Computed values

- TaPt12In3 (P4/mmm): r²SCAN volume 16.0 Å³ per atom
- tetragonal tin(IV) fluoride (I4₁/a), temperature: 600 K: r²SCAN frequency below which heat is carried in 100 nm grains (50%) 56 cm-1, frequency below which heat is carried in 100 nm grains (90%) 213 cm-1
- SrMg6In2 (P4/mmm): r²SCAN volume 25.7 Å³ per atom
- orthorhombic Er₃GaS₆ (Cmc2₁), temperature: 300 K: r²SCAN cubic forces at classical thermal displacements percent of harmonic 18, four phonon percent of heat carrying phonons scattering 6, tunnelling percent of conductivity 6
- hexagonal TiCuZn (P6̄m2): r²SCAN field gradient Vzz (Ti) -1.17 ×10²¹ V/m², field gradient's asymmetry (Ti) 0.00, quadrupole coupling size (Ti) 6.98 MHz, highest NQR line (Ti) 1.50 MHz, field gradient Vzz (Cu) 2.19 ×10²¹ V/m², field gradient's asymmetry (Cu) 0.00
- LaPd5P2 (Immm): r²SCAN nearest neighbours (Pd–P) 2.30 Å, nearest neighbours (La–P) 3.16 Å
- R-3m MoB2(10-14) on Fm-3m TaN(100): r2SCAN+rVV10 work of separation 3.24 J/m², shortest distance across 2.22 Å, contact potential 1.65 eV
- orthorhombic Bi₂ZnO₅ (Pbca): r²SCAN electron density of states mass 0.41 m_e, effective density of conduction states at 300 K 6.5e+18 per cm³, distance to the next conduction band 0.30 eV, hole mass 6.2 m_e, hole density of states mass 6.3 m_e, effective density of valence states at 300 K 3.9e+20 per cm³